r²SCAN predicts that AgScSe<sub>2</sub> [P-3m1, no. 164] has a frequency of the highest phonon mode of 298 cm-1, a highest long-wavelength LO phonon frequency ω<sub>LO</sub> of 297 cm-1, an average phonon frequency of 130 cm-1, a Debye temperature Θ<sub>D</sub> based on the mean phonon frequency ⟨ω⟩ of 250 K, a maximum phonon gap of 0 cm-1 and a zero-point energy of 24.2 meV per atom.
r²SCAN gives Al<sub>2</sub>FeNiRh<sub>4</sub> [P4/mmm, no. 123] a net magnetic moment μ of 0.80 Bohr magnetons per atom.
r²SCAN predicts that the (102) facet of AsLaOPd [P4/nmm, no. 129] (terminated by PdO over As) has an outward relaxation of surface O atoms relative to the slab center of -0.19 Å and an outward relaxation of surface Pd atoms relative to the slab center of -0.29 Å.
r²SCAN predicts that Cs<sub>3</sub>HoNb<sub>2</sub>O<sub>8</sub> [P-3m1, no. 164] has a formation enthalpy of -2.85 eV per atom.
r²SCAN predicts that the (110) facet of Ag<sub>5</sub>O<sub>4</sub>Si [Pnnm, no. 58] (terminated by 2 O (out of Ag<sub>2</sub>O<sub>2</sub>) over 2 Ag (out of Ag<sub>2</sub>O<sub>2</sub>) and Si) has an outward relaxation of surface O atoms relative to the slab center of -0.13 Å.
r²SCAN+rVV10 predicts that SbScTe<sub>3</sub> [Pnma, no. 62] has a bulk modulus divided by modulus of rigidity of 1.89, a longitudinal speed of sound of 2.89 km s⁻¹, a transverse elastic wave velocity v<sub>t</sub> of 1.61 km s⁻¹, an average sound velocity of 1.79 km s⁻¹, a T<sub>D</sub> of 167 K and a κ<sub>L</sub>,min of 0.33 W/(m K).
r²SCAN gives As<sub>2</sub>Co<sub>6</sub>MgP<sub>2</sub> [Amm2, no. 38] an electric field gradient V<sub>zz</sub> at Mg of 0.70 ×10²¹ V/m², a Mg-site field-gradient asymmetry parameter of 0.03, a size of the Mg NMR quadrupolar coupling C<sub>Q</sub> of 3.35 MHz, a highest ν<sub>NQR</sub>(Mg) of 1.00 MHz, an electric field gradient V<sub>zz</sub> at As of -6.85 ×10²¹ V/m² and an As-site field-gradient asymmetry parameter of 0.79.
r²SCAN+U shifted to the HSE06 gap gives CaFe2F10 [Pc] an E<sub>onset</sub> (direct absorption, α = 1/μm) of 3.11 eV, a calculated absorption edge offset above E<sub>g</sub> of 0.20 eV, an E<sub>onset</sub> (direct absorption, α = 10/μm) of 4.48 eV, an optical absorption coefficient for vertical transitions at a wavelength of 589 nm of 0.00 per μm and an ideal solar cell efficiency for a 0.5 μm thick absorber with direct absorption only of 2.1 %.
r²SCAN gives Mg<sub>3</sub>Pd<sub>2</sub>Y [P6/mmm, no. 191] a per-atom electron population of the occupied Y(4d) states of 2.1, an E<sub>F</sub>-referenced center of mass of the occupied Y 4d partial DOS of -1.72 eV, a per-atom electron population of the occupied Pd(4d) states of 9.6 and an E<sub>F</sub>-referenced center of mass of the occupied Pd 4d partial DOS of -3.24 eV.
r²SCAN+rVV10 predicts that beta-BiCsS<sub>2</sub> [P2<sub>1</sub>/c, no. 14] has a minimum bismuth–sulfur bond distance d<sub>min</sub> of 2.54 Å and a minimum cesium–sulfur bond distance d<sub>min</sub> of 3.53 Å.
r²SCAN+rVV10 shifted to the HSE06 gap predicts that Ca3Y3AgTe8 [R-3m] has a zero-frequency electronic refractive index of 2.80, an optical permittivity ε<sub>opt</sub> of 7.85, a n(589 nm) of 3.18, a Δn(λ → ∞) of 0.105, a birefringence value (Δn) at λ = 589 nm of 0.147 and an E<sub>onset</sub> (direct absorption, α = 1/μm) of 1.41 eV.
r²SCAN gives Ag<sub>3</sub>Mg<sub>2</sub>Y [P4/mmm, no. 123] an avg. Bader vol. (Y) of 16.8 Å3, an avg. Bader vol. (Mg) of 6.6 Å3 and an avg. Bader vol. (Ag) of 30.0 Å3.
r²SCAN+rVV10 gives K<sub>3</sub>Np<sub>2</sub>ScTe<sub>6</sub> [C2/m, no. 12] a mean atomic volume of 35.2 Å³ per atom.
HSE06+D3 predicts that GeK<sub>2</sub>Se<sub>3</sub> [P-1, no. 2] has a formation enthalpy of -1.00 eV per atom.
r²SCAN predicts that stibiocolumbite (NbO<sub>4</sub>Sb) has a largest electro-optic tensor element r<sub>ij</sub> of 15.7 pm/V, a maximum n³r of 212 pm/V and a highest n³r normalized by the relative permittivity in the field direction of 2.53 pm/V.
PBEsol predicts that FeSiY [P4/nmm, no. 129] (remark: without LO-TO splitting) has a highest-frequency Γ mode without LO–TO splitting of 393 cm-1.
r²SCAN+rVV10 predicts that PmCl2F [R3m] (remark: 4f levels left out) has an energy above the convex hull of 28 meV per atom and a calculated density of 4.34 g/cm3.
r²SCAN+U gives F<sub>11</sub>OV<sub>4</sub> [P1, no. 1] an effective density of states in the valence band at 300 K of 2.5e+20 cm⁻³ and a splitting between the top valence band and the next same-spin band of 0.08 eV.
r²SCAN gives MgP<sub>2</sub> [Cmce, no. 64] a calculated E<sub>g</sub>^dir of 0.98 eV.
r²SCAN gives La2Ir4GaGe3 [P-4m2] a bulk modulus of 159 GPa.
r²SCAN+rVV10 gives Sc3In2Se6 [C2/m] a C11 of 92.1 GPa, a C12 of 24.2 GPa, a C13 of 23.6 GPa, a C22 of 92.1 GPa, a C23 of 23.8 GPa and a C33 of 79.5 GPa.
r²SCAN+rVV10 with HSE06 band edges gives orthorhombic Ca<sub>2</sub>SnO<sub>4</sub> (101) on an orthorhombic Ag<sub>2</sub>GeO<sub>3</sub> (001) substrate a VBO (film − the substrate) of -0.99 eV and a CBO (film − the substrate) of 2.25 eV.
r²SCAN gives ScMnRh2 [P4/mmm] a shear modulus G of 75 GPa and a modulus of elasticity in tension of 194 GPa.
r²SCAN gives AgCa [Cmcm, no. 63] a pressure shift rate of the highest-frequency vibrational mode of 7.4 cm-1/GPa, a −∂ln ν/∂ln V for the topmost phonon mode of 1.56, a minimum of −∂ln ω<sub>i</sub>/∂ln V over modes with ω<sub>i</sub> ≥ 50 cm-1 of 0.4 and a bulk modulus (K) of 37 GPa.
r²SCAN gives the Ba 3d core level of Ba2CaS3 [Immm] (reference: barium, in space group 229) a binding energy relative to the valence band maximum of 778.51 eV, a binding energy shift ΔE<sub>B</sub> of -1.99 eV, an initial-state shift of -3.50 eV and a final-state part of the XPS binding energy shift of 1.51 eV.
r²SCAN predicts that B<sub>2</sub>Mo<sub>3</sub> [P4/mbm, no. 127] has a bulk modulus of 315 GPa.
r²SCAN gives Ag<sub>2</sub>CuLa<sub>8</sub> [C2/m, no. 12] an optical absorption per unit volume of a small spherical particle in water between 400 and 700 nm of 19 μm²/μm³ and an optical absorption per unit volume of a small spherical particle in water between 700 and 1350 nm of 3.8 μm²/μm³.
r²SCAN+rVV10 gives Si<sub>0.59</sub>C<sub>0.41</sub> glass (mass density 2.474 g cm⁻³) (remark: a learned potential made the glass) a Cahill–Pohl κ<sub>min</sub> at 300 K of 1.4 W/(m K), a Cahill–Pohl κ<sub>min</sub> in the high-temperature limit of 1.9 W/(m K), a longitudinal acoustic velocity of 8.91 km s⁻¹ and a shear wave velocity of 5.64 km s⁻¹.
RPBE gives the (11-20) facet of Bi<sub>3</sub>Mn<sub>4</sub>Sn [P6<sub>3</sub>/mmc, no. 194] a hydrogen adsorption energy calculated with the RPBE functional of -0.30 eV.
HSE06 predicts that Ga<sub>5</sub>In<sub>2</sub>P<sub>7</sub> [I-4m2, no. 119] has a calculated minimum direct band gap of 2.096 eV.
LDA predicts that a (100)-oriented film of Ag<sub>2</sub>Sn (~7 Å thick, outermost Sn replaced by Bi) has an E<sub>vac</sub> − E<sub>F</sub> of 4.58 eV.
AM05 predicts that TiNbO4 [I-4m2] has a DOS near E<sub>F</sub> (about ±0.2 eV) of 0.649 states/eV per atom, a spin polarization around the Fermi energy of 54.56 % and a maximum local spin moment of 0.407 μB.